Ba$_3$Mn$_2$PtO$_9$(10$\bar{1}$1) slab in R$\bar{3}$m, no. 166, half a plane of BaO termination above Ba / r2SCAN+U / magnetic moment within the atomic spheres of the uppermost Mn atoms 2.51 μ_B
CoPd$_2$Pt$_2$(101) slab in I4/mmm, no. 139, half a plane of Co termination above Pd / r2SCAN / magnetic moment within the atomic spheres of the uppermost Co atoms 2.25 μ_B / magnetic moment within the atomic spheres of the uppermost Pt atoms 0.40 μ_B
Gd2Ge2O7 in C2/m, (010) surface, ending in Gd over 2 O / r2SCAN / magnetic moment within the atomic spheres of the uppermost Gd atoms 6.79 μ_B